Simulation summary

r2SCAN+rVV10 run on LiAlC in P4/nmm finished: volume of the conventional unit cell (6 atoms) = 64.98 Å³
DFT (PBE) run on Ge2SiN4 in Cc finished: unit-cell volume = 310.2 Å³, number of formula units Z = 4
PET-OMat-S (machine-learned potential) run on WTeMoO9 in P2/m finished: conventional cell volume (12 atoms) = 182.8 Å³
HSE06+D3(BJ) run on YGeTe3 in P-31m finished: volume of the conventional unit cell = 312.1 Å³, number of formula units Z = 2
PW91 run on SnGe in F-43m finished: cell volume (8 atoms) = 239.7 Å³
r2SCAN+rVV10 run on Gd5O4(SeO3)2Br3 in C2/m finished: unit cell volume (Z = 2) = 676.4 Å³
DFT (r2SCAN) run on V2WTi2 in R-3m finished: volume of the conventional unit cell (hexagonal axes) = 225.4 Å³, number of formula units Z = 3
DFT (r2SCAN) run on ScNbZn6 in P4/mmm finished: unit cell volume (Z = 1) = 124.6 Å³, volume per atom = 15.57 Å³
DFT (PBEsol) run on PdAu3Tl2Sb2 in Pm finished: unit cell volume = 179.6 Å³, number of formula units Z = 1
DFT (r2SCAN) run on Sr4Ta3VO12 in I4_1/a finished: unit-cell volume (Z = 4) = 1027 Å³
DFT (r2SCAN) run on Ba4Ag3Si20 in P-43n finished: cell volume = 1137 Å³, number of formula units Z = 2, volume per atom = 21.05 Å³
DFT (r2SCAN) run on V6GaRh in Pm-3 finished: unit cell volume = 107.3 Å³, number of formula units Z = 1
DFT-LDA run on wulfenite (lead molybdenum oxide) in I4_1/a finished: cell volume V (Z = 4) = 337.9 Å³
DFT (r2SCAN) run on CrP2F in Cmcm finished: cell volume (Z = 4) = 252.6 Å³, volume per atom = 15.79 Å³
GFN1-xTB (tight binding) run on In3Ga2BAs6 in P3m1 finished: cell volume V (Z = 1) = 281.8 Å³
DFT (r2SCAN) run on NbCuAlH in P4/nmm finished: unit cell volume (Z = 2) = 91.92 Å³